At the r²SCAN level, CaRhP in No. 198 shows a conventional cell volume of 234.6 Å³ and a number of atoms in the cell of 12.
At the PBEsol level, ThSbS in No. 129 shows a unit cell volume of 144.7 Å³ and a number of atoms in the cell of 6.
At the EAM (force field) level, PtTiCu2 in Cmmm (remark: doubtful: it relaxed to a cell whose proportions differ from the given one's by over 8%) shows a unit cell volume (Z = 2) of 107.6 Å³.
According to PBEsol, Ti₅VCrBi in No. 25 has a cell volume V of 129.1 Å³ and a number of formula units Z of 1.
According to MACE-MPA-0 (machine-learned potential), Ag₇Al in No. 69 has a unit cell volume of 564.5 Å³ and a number of atoms in the cell of 32.
According to r²SCAN, ordered CdSiSb₁.₅P₀.₅ in No. 5 has a conventional cell volume (16 atoms) of 444.5 Å³.
According to PET-OMAD-S (machine-learned potential), PdTe₂Se₃ in No. 6 has a unit cell volume (Z = 1) of 144.1 Å³ and a volume per atom of 24.02 Å³.
At the PBE+D3(BJ) level, K₂PbSiO₄ in No. 47 shows a unit cell volume of 120.5 Å³ and a number of atoms in the cell of 8.
At the r2SCAN+rVV10 level, SnSeS in F-43m shows a unit cell volume (48 atoms) of 1195 Å³.
At the PBE level, NbMoCN in No. 186 shows a conventional cell volume of 85.63 Å³ and a number of formula units Z of 2.
At the r²SCAN level, PmPd₂Bi in No. 225 shows a conventional cell volume of 340.2 Å³ and a number of atoms in the cell of 16.
At the PBEsol level, Zr₆PtAl₂ in No. 189 shows a unit cell volume of 183.3 Å³ and a number of formula units Z of 1.
According to r²SCAN, ScCuSn in No. 186 has a volume of the unit cell of 114.4 Å³ and a number of atoms in the cell of 6.
At the SevenNet-l3i5 (machine-learned potential) level, VGaF₃ in No. 221 shows a unit cell volume of 75.77 Å³ and a number of atoms in the cell of 5.
According to r2SCAN+D3(BJ), Sb₂Te₃ in No. 166 has a volume of the conventional unit cell (hexagonal axes) of 943.5 Å³ and a number of formula units Z of 6.
At the PBEsol level, Ta₈Au in No. 139 shows a volume of the conventional unit cell of 315.9 Å³, a number of formula units Z of 2 and a volume per atom of 17.55 Å³.
According to PBEsol, Rh₄NiCu₅ in No. 156 has a unit cell volume of 123.7 Å³, a number of atoms in the cell of 10 and a volume per atom of 12.37 Å³.
At the r2SCAN+rVV10 level, K₂Ti₅O₈N₂ in No. 12 shows a cell volume (34 atoms) of 427.7 Å³.
According to MS-B86bl, V₃N in No. 182 has a volume of the conventional unit cell (Z = 2) of 91.50 Å³.
At the PBE level, TaAs in I41md shows a unit-cell volume of 140.8 Å³, a number of atoms in the cell of 8 and a volume per atom of 17.61 Å³.
At the r²SCAN level, LiF shows a volume of the conventional unit cell (8 atoms) of 63.52 Å³ and a volume per atom of 7.940 Å³.
According to r2SCAN+rVV10, weberite-type Gd₃NbO₇ in No. 63 has a cell volume V of 594.9 Å³ and a number of atoms in the cell of 44.
At the r²SCAN level, SrRhNiSb₂ in No. 129 shows a cell volume V of 211.9 Å³, a number of formula units Z of 2 and a volume per atom of 21.19 Å³.
According to r2SCAN+U, inverse trirutile Cr₂WO₆ has a cell volume V (Z = 2) of 187.2 Å³.